DFT results

At the r2SCAN meta-GGA level, tetragonal Li2 O15 P2 U3 (space group I4₁/amd, no. 141) shows a mean on site force constant (Li) of 68 N/m, a mean on site force constant (U) of 757 N/m, a mean on site force constant (P) of 980 N/m and a mean on site force constant (O) of 287 N/m. According to r2SCAN meta-GGA, monoclinic Ag2 Cd1 S3 Si1 Te1 (space group Cm, no. 8) has a mean on site force constant (Ag) of 45 N/m, a mean on site force constant (Cd) of 76 N/m, a mean on site force constant (Si) of 250 N/m, a mean on site force constant (Te) of 122 N/m and a mean on site force constant (S) of 141 N/m. According to r2SCAN meta-GGA, orthorhombic Cu2 S3 Si1 (space group Fdd2, no. 43) has a mean on site force constant (Cu) of 67 N/m, a mean on site force constant (Si) of 262 N/m and a mean on site force constant (S) of 178 N/m. At the r2SCAN meta-GGA level, Sr4Cu2Fe3O8Se2 (space group I4/mmm) shows a mean on site force constant (Sr) of 106 N/m, a mean on site force constant (Cu) of 54 N/m, a mean on site force constant (Fe) of 260 N/m, a mean on site force constant (O) of 149 N/m and a mean on site force constant (Se) of 105 N/m. At the r2SCAN meta-GGA level, BaBi2Ga2O7 (space group C2) shows a mean on site force constant (Ba) of 81 N/m, a mean on site force constant (Bi) of 301 N/m, a mean on site force constant (Ga) of 373 N/m and a mean on site force constant (O) of 201 N/m. At the r²SCAN+rVV10 level, orthorhombic Au2 Ba1 Se4 V1 (space group I222, no. 23) shows a mean on site force constant (Ba) of 42 N/m, a mean on site force constant (Au) of 97 N/m, a mean on site force constant (V) of 216 N/m and a mean on site force constant (Se) of 117 N/m. At the r2SCAN meta-GGA level, cubic Fe1 Si1 W1 (space group F4̄3m, no. 216) shows a mean on site force constant (W) of 335 N/m, a mean on site force constant (Fe) of 331 N/m and a mean on site force constant (Si) of 203 N/m. At the r2SCAN meta-GGA level, monoclinic F5 Tl1 Zr1 (space group P2₁/c, no. 14) shows a mean on site force constant (Tl) of 27 N/m, a mean on site force constant (Zr) of 430 N/m and a mean on site force constant (F) of 118 N/m. According to r2SCAN meta-GGA, monoclinic Cu₂Ge(PO₄)₂(OH)₂·4H₂O (space group P2₁/c, no. 14) has a mean on site force constant (Cu) of 221 N/m, a mean on site force constant (Ge) of 441 N/m, a mean on site force constant (H) of 268 N/m, a mean on site force constant (P) of 1007 N/m and a mean on site force constant (O) of 430 N/m. According to r2SCAN meta-GGA, orthorhombic O3 Ru1 Y1 (space group Pnma, no. 62) has a mean on site force constant (Y) of 197 N/m, a mean on site force constant (Ru) of 419 N/m and a mean on site force constant (O) of 202 N/m. At the r²SCAN+U level, Rb4Fe2O5 (space group C2/c) shows a mean on site force constant (Rb) of 43 N/m, a mean on site force constant (Fe) of 338 N/m and a mean on site force constant (O) of 155 N/m. According to r²SCAN+rVV10, Ba6TeSe2S3 (space group C2/m) has a mean on site force constant (Ba) of 68 N/m, a mean on site force constant (Te) of 74 N/m, a mean on site force constant (Se) of 57 N/m and a mean on site force constant (S) of 56 N/m. At the r2SCAN meta-GGA level, tetragonal Hf2 La2 O5 S2 (space group I4/mmm, no. 139) shows a mean on site force constant (La) of 170 N/m, a mean on site force constant (Hf) of 397 N/m, a mean on site force constant (O) of 191 N/m and a mean on site force constant (S) of 110 N/m. According to r2SCAN meta-GGA, rhombohedral Al4 Ge2 Ni1 Y1 (space group R3̄m, no. 166) has a mean on site force constant (Y) of 104 N/m, a mean on site force constant (Ni) of 186 N/m, a mean on site force constant (Al) of 121 N/m and a mean on site force constant (Ge) of 141 N/m. According to r²SCAN+rVV10, monoclinic S3 Sb2 (space group P2₁/c, no. 14) has a mean on site force constant (Sb) of 147 N/m and a mean on site force constant (S) of 107 N/m. At the r²SCAN+U level, tetragonal Co1 F6 Mn1 Ni1 (space group P4₂nm, no. 102) shows a mean on site force constant (Ni) of 228 N/m, a mean on site force constant (Co) of 205 N/m, a mean on site force constant (Mn) of 173 N/m and a mean on site force constant (F) of 113 N/m. According to r2SCAN meta-GGA, orthorhombic Cu1 O2 Pd1 (space group Pmna, no. 53) has a mean on site force constant (Cu) of 217 N/m, a mean on site force constant (Pd) of 352 N/m and a mean on site force constant (O) of 239 N/m. At the r²SCAN+rVV10 level, monoclinic Se3 Ti1 (space group P2₁/m, no. 11) shows a mean on site force constant (Ti) of 168 N/m and a mean on site force constant (Se) of 124 N/m. At the r2SCAN meta-GGA level, monoclinic H3 O8 P1 Rb2 Se1 (space group Pc, no. 7) shows a mean on site force constant (Rb) of 35 N/m, a mean on site force constant (H) of 171 N/m, a mean on site force constant (P) of 1060 N/m, a mean on site force constant (Se) of 963 N/m and a mean on site force constant (O) of 339 N/m. At the r²SCAN+rVV10 level, triclinic Au1 O3 Se1 (space group P1̄, no. 2) shows a mean on site force constant (Au) of 331 N/m, a mean on site force constant (Se) of 485 N/m and a mean on site force constant (O) of 249 N/m. At the r²SCAN+rVV10 level, monoclinic Cs3 In1 S3 (space group C2/m, no. 12) shows a mean on site force constant (Cs) of 29 N/m, a mean on site force constant (In) of 169 N/m and a mean on site force constant (S) of 84 N/m. According to r2SCAN meta-GGA, orthorhombic H9 K1 Na1 Re1 (space group Pnma, no. 62) has a mean on site force constant (K) of 31 N/m, a mean on site force constant (Na) of 31 N/m, a mean on site force constant (Re) of 1046 N/m and a mean on site force constant (H) of 104 N/m. According to r²SCAN+rVV10, rhombohedral Ge4 Se3 Te1 (space group R3m, no. 160) has a mean on site force constant (Ge) of 70 N/m, a mean on site force constant (Te) of 88 N/m and a mean on site force constant (Se) of 74 N/m. According to r2SCAN meta-GGA, monoclinic Ca3 Li4 N6 Si2 (space group C2/m, no. 12) has a mean on site force constant (Li) of 93 N/m, a mean on site force constant (Ca) of 119 N/m, a mean on site force constant (Si) of 532 N/m and a mean on site force constant (N) of 252 N/m. According to r²SCAN+U, monoclinic Co1 Ni1 O6 Te2 (space group C2, no. 5) has a mean on site force constant (Ni) of 190 N/m, a mean on site force constant (Co) of 187 N/m, a mean on site force constant (Te) of 446 N/m and a mean on site force constant (O) of 211 N/m. According to r2SCAN meta-GGA, LiPF6 (space group R-3) has a mean on site force constant (Li) of 40 N/m, a mean on site force constant (P) of 884 N/m and a mean on site force constant (F) of 234 N/m. At the r2SCAN meta-GGA level, tetragonal Ag2 Li1 O4 V1 (space group I4̄, no. 82) shows a mean on site force constant (Li) of 76 N/m, a mean on site force constant (Ag) of 47 N/m, a mean on site force constant (V) of 721 N/m and a mean on site force constant (O) of 214 N/m. At the r²SCAN+rVV10 level, orthorhombic Bi1 Sb1 Se3 (space group Pnma, no. 62) shows a mean on site force constant (Bi) of 92 N/m, a mean on site force constant (Sb) of 90 N/m and a mean on site force constant (Se) of 79 N/m. At the r2SCAN meta-GGA level, monoclinic Ca2 Nb2 O7 (space group C2/m, no. 12) shows a mean on site force constant (Ca) of 143 N/m, a mean on site force constant (Nb) of 672 N/m and a mean on site force constant (O) of 224 N/m. At the r2SCAN meta-GGA level, TiSn7O16 (space group Immm) shows a mean on site force constant (Ti) of 278 N/m, a mean on site force constant (Sn) of 419 N/m and a mean on site force constant (O) of 235 N/m. At the r²SCAN+rVV10 level, orthorhombic O3 Pb2 (space group Cmcm, no. 63) shows a mean on site force constant (Pb) of 199 N/m and a mean on site force constant (O) of 126 N/m. According to r²SCAN+U, orthorhombic Cr1 Gd1 O3 (space group Pnma, no. 62) has a mean on site force constant (Gd) of 214 N/m, a mean on site force constant (Cr) of 369 N/m and a mean on site force constant (O) of 201 N/m.